| compound | symmetry | functional | result |
|---|---|---|---|
| SnGeBi4Te8 | Cm, No. 8 | rev-vdW-DF2 | conventional cell volume (28 atoms) 936.3 Å³; volume per atom 33.44 Å³ |
| CuGa3O6 | C2/m | r2SCAN meta-GGA | cell volume V 210.6 Å³; number of atoms in the cell 20 |
| Rb2NaAgTiSe4 | C222, No. 21 | DFT-LDA | unit-cell volume (18 atoms) 513.4 Å³ |
| Cu3VTe3S | R3m, No. 160 | r2SCAN meta-GGA | volume of the unit cell (hexagonal axes, 24 atoms) 579.1 Å³ |
| Sn2SiC | Cm, No. 8 | DFT (PBEsol) | volume of the conventional unit cell 341.5 Å³; number of formula units Z 4 |
| AgCuHgZnBr6 | P2, No. 3 | r²SCAN+rVV10 | unit cell volume (Z = 2) 571.4 Å³ |
| Al9O12(NO2)F2 | P1, No. 1 | r²SCAN+rVV10 | unit cell volume 486.2 Å³; number of formula units Z 2 |
| La4Ni3PtSi4 | C2 | MACE-MPA-0 (machine-learned potential) | cell volume V (Z = 2) 505.0 Å³; volume per atom 21.04 Å³ |
| CsLiTa2O6 | Fm-3m, No. 225 | MACE-MPA-0 (machine-learned potential) | unit cell volume 534.8 Å³; number of formula units Z 4 |
| Sc3InO6 | Pc, No. 7 | DFT (PBE) | unit cell volume 237.8 Å³; number of atoms in the cell 20; volume per atom 11.89 Å³ |
| Cr4AgCdSe8 | F-43m, No. 216 | PET-OMat-S (machine-learned potential) | unit cell volume (56 atoms) 1255 Å³ |
| NiSeO4 | Cmcm, No. 63 | r²SCAN+U | unit-cell volume 280.6 Å³; number of atoms in the cell 24 |